{"formula": "Sr5V6O18", "sg": "Pmmm", "xc": "PBEsol+DMFT at 600 K, paramagnetic", "mass renormalisation factor within DMFT": 1.46, "γ per formula unit (DMFT) [mJ/(mol K²)]": 41.0, "largest single-axis instantaneous local moment from dynamical mean-field theory [μ_B]": 1.60, "largest persistent on-site moment along one axis in the paramagnetic DMFT solution [μ_B]": 0.39, "DMFT gap in the paramagnetic phase [eV]": 0.0}